We ran PBEsol on NbTa2 (space group Fd-3m) and found that its maximum phonon frequency at Γ (simulation cell) is 274.4 cm^-1, its polycrystalline Poisson's ratio ν (Hill average) is 0.373, its longitudinal sound velocity vl (polycrystalline) is 4.438 km s⁻¹, its polycrystalline shear wave velocity is 2.000 km s⁻¹ and its Debye temperature from elastic constants is 254.2 K.

We ran r²SCAN on rhombohedral BiRe3O12 (space group R3c, #161) and found that its mean net atomic charge of Bi from Bader analysis is 2.21 e, its mean net atomic charge of Re from Bader analysis is 2.94 e and its mean net atomic charge of O from Bader analysis is -0.92 e.

When tetragonal MgY2SiN4 (space group I-42m, #121) is calculated with SevenNet-0 (machine-learned potential), the lowest optical phonon frequency at Γ (imaginary shown as negative) is 160.4 cm^-1.

We ran PET-OMAD-S (machine-learned potential) on cubic InSbTe2 (space group Fd-3m, #227) and found that its compression modulus is 35 GPa.

We ran r²SCAN+rVV10 on Ca2LaIr (space group Cmcm) and found that its volume per atom is 31.0 A^3/atom.

When monoclinic Nd2GeO5 (space group P21/c, #14) is calculated with HSE06 (remark: 4f levels left out), the calculated electronic band gap is 5.69 eV.

We ran r²SCAN on tetragonal Mg4ZnGa5 (space group P4/mmm, #123) and found that its imaginary part of the interband dielectric function at 0.5 eV is 186, its imaginary part of the interband dielectric function at 0.75 eV is 48, its imaginary part of the interband dielectric function at 1 eV is 20, its imaginary part of the interband dielectric function at 1.25 eV is 11, its imaginary part of the interband dielectric function at 1.5 eV is 7.0 and its imaginary part of the interband dielectric function at 2 eV is 5.8.

We ran HSE06 on B on Si's site in diamond cubic Si (space group Fd-3m) (remark: shallow levels aren't counted) and found that its only stable defect charge is -1 e.

When tetragonal Rb3Cu2F6 (space group I4/mmm, #139) is calculated with r²SCAN, the formation enthalpy is -2.34 eV/atom.

We ran r²SCAN on La2Ir3PtSn4 (space group P-4m2) and found that its modulus of hydrostatic compression is 125 GPa.

We ran r²SCAN on monoclinic MgTa2(P2O7)3 (space group P21/c, #14) and found that its effective mass of electrons is 6.80 m0.

When La2PdO2 (space group I4/mmm) is calculated with r²SCAN, the effective mass of electrons is 0.64 m0.

When Nb on Te's site in Ag2TeS3 (space group Cc) is calculated with r²SCAN with HSE06 band edges, the (0/+1) level relative to the valence band maximum is 0.99 eV, the (0/+1) level's depth below the conduction band minimum is 1.29 eV, the (-1/0) level relative to the valence band maximum is 1.42 eV and the (-1/0) level's depth below the conduction band minimum is 0.85 eV.

When monoclinic CsRb2Ge2Br7 (space group C2/m, #12) is calculated with r²SCAN+rVV10, the distance to the convex hull is 15 meV/atom, the E_coh is 3.08 eV/atom and the mass density is 3.98 g/cm³.

We ran r²SCAN+U on orthorhombic FeTaO4 (space group Pnc2, #30) and found that its elastic constant C11 is 335 GPa, its elastic constant C12 is 158 GPa, its elastic constant C13 is 121 GPa, its elastic constant C22 is 318 GPa, its elastic constant C23 is 174 GPa and its elastic constant C33 is 309 GPa.

We ran HSE06 on CsCdTiCl6 (space group C2) and found that its calculated electronic band gap is 2.86 eV.